Simulation summary

Crystal, Space group, Method, Atomic volume [Å^3/atom]
Nb2CoNiSn2, P-4m2, DFT-r2SCAN, 17.6